ZnHfN2 (space group I-42d)
functional: PBEsol
minimum optical phonon frequency ω_min at the Γ point (imaginary modes negative): 129.6 cm⁻¹
orientationally averaged electronic relative permittivity εr,∞: 6.826
orientationally averaged refractive index in the long-wavelength limit: 2.613
birefringence Δn (ne − no): 0.058

Zn4STe3 (space group Cm)
functional: r2SCAN
minimum optical phonon frequency ω_min at the Γ point (imaginary modes negative): 46.39 cm⁻¹